Computed values

Formula  Space group  Functional  Result
Rh$_5$Be$_7$  Immm  r2SCAN  volume of the conventional unit cell (Z = 2) 245.3 Å³
Ti$_4$Ir  I4/m  r2SCAN  volume of the conventional unit cell (Z = 2) 160.0 Å³; volume per atom 16.00 Å³
chalcopyrite MgSiAs$_2$  -  PET-OMat-S+D3(BJ) (machine-learned potential)  volume of the conventional unit cell 370.6 Å³; number of formula units Z 4
Bi$_6$O$_6$TeCl$_4$  I4/mmm  HSE06  volume of the conventional unit cell (Z = 2) 671.2 Å³
Sn$_8$S$_5$SeTe$_2$  P2/m  MACE-MPA-0 (machine-learned potential)  volume of the conventional unit cell 437.8 Å³; number of formula units Z 1
Fe$_2$RuPd  Fm-3m  r2SCAN  volume of the conventional unit cell (16 atoms) 215.2 Å³
SrGa2Po4  I422  PBEsol  volume of the conventional unit cell (Z = 2) 473.9 Å³
ZrGaAl$_2$  I4/mmm  HSE06  volume of the conventional unit cell (8 atoms) 139.8 Å³
LaB$_6$  Pm-3m  r²SCAN+D3(BJ)  volume of the conventional unit cell (Z = 1) 70.72 Å³
Cr$_2$Co  Fd-3m  LDA  volume of the conventional unit cell 258.7 Å³; number of atoms in the cell 24
Sr2LaAl2Ge4  C2/m  r2SCAN  volume of the conventional unit cell 429.5 Å³; number of formula units Z 2
NiCoSi$_4$  R-3m  PBE  volume of the conventional unit cell (hexagonal axes, 18 atoms) 235.3 Å³
YPd2Si2  I4/mmm  PET-MAD-S 1.6 (machine-learned potential)  volume of the conventional unit cell 169.2 Å³; number of formula units Z 2
BaTaO$_3$  Pm-3m  r²SCAN+rVV10  volume of the conventional unit cell 67.95 Å³; number of atoms in the cell 5; volume per atom 13.59 Å³
MnFe$_2$Co  Pmmm  MEAM (force field)  volume of the conventional unit cell 46.41 Å³; number of atoms in the cell 4; volume per atom 11.60 Å³
TiNb$_3$Al$_2$C$_2$  P3m1  PBEsol  volume of the conventional unit cell (Z = 1) 113.0 Å³